Simulation summary

Within r²SCAN+rVV10, TlC6OF5 in P-1 is found to have an elastic modulus c45 of -1.3 GPa, an elastic modulus c46 of -2.5 GPa and an elastic modulus c56 of 0.6 GPa.
Within HSE06, Pb4SSe2Te in P2/m is found to have a calculated bandgap of 0.59 eV.